First-principles data

Crystal, Symmetry, Case, Functional, Result, experiment
Cs3Sn2Br7, I4/mmm, -, hybrid DFT (HSE06), theoretical direct band gap 1.30 eV, -
SnWO4, Cc, gap: G0W0, the Bethe-Salpeter equation (on r²SCAN's bands), Bethe-Salpeter binding energy Eb of the first singlet exciton 0.192 eV; energy spacing from the lowest singlet exciton (S1) to the first nondark one 159 meV; E(S1) − E(T1) 6.6 meV, -
chalcopyrite MgSiAs₂, No. 122, -, DFT (r2SCAN), mass density 3.59 g/cm^3, -
rhombohedral LiBiNb₂S₄, No. 166, -, "r²SCAN+rVV10, for the best-conducting or the mean polarisation", "interband onset energy (interband ε₂ = 1, best-conducting or average polarisation) 0.45 eV; lowest plasmon energy ħω_p (highest-conductivity or averaged polarization) 3.92 eV", -
B2 MgAg, No. 221, -, rSCAN, D(E) averaged from about 0.2 eV below to about 0.2 eV above EF 0.271 states/eV per atom; mean Fermi velocity ⟨vF⟩ 13.21 10⁵ m/s, -
monoclinic Hg₃SeS₂, No. 5, -, r²SCAN+rVV10, mass density 8.37 g/cm^3; energy relative to competing phases 4 meV per atom; cohesive energy 2.09 eV atom⁻¹, -
hexagonal HfBe₅, No. 191, -, DFT (PBE), mass density 6.09 g/cm^3; energy relative to competing phases -17 meV per atom; cohesive energy 4.40 eV atom⁻¹; DOS at EF 0.27 per eV per atom, density = 6.006 g/cm³ (X-ray density)
cubic FeF₃, No. 221, -, DFT (r2SCAN), highest magnetic moment on any atom 3.98 Bohr magnetons; net magnetization 0.00 T; energy advantage of parallel spin alignment over the best alternative arrangement -233 meV per magnetic atom, "FeF3 (R-3c): saturation magnetisation = 0.004 T (300 K); FeF3 (pyrochlore, Fd-3m): ordered moment = 3.32 μB (for Fe, neutron diffraction)"